Simulation summary

double perovskite TaScBa2O6, K_Ba, at the chemical potential limit most favorable to the defect by r²SCAN with HSE06 band edges (remark: further charges may be stable) → formation energy with Fermi level in mid gap -0.55 eV